Simulation summary

Q: What does r2SCAN+rVV10 give for Al₂SbSe₄ [P4/nnc]?
A: The DOS effective mass md* of the conduction band is 3.3 m_0, the Nc at room temperature is 1.5e+20 cm⁻³, the energy separation to the next conduction band is 0.00 eV, the hole eff. mass is 2.3 m_0, the hole density-of-states effective mass is 7.7 m_0 and the valence band effective density of states Nv at room temperature is 5.4e+20 cm⁻³.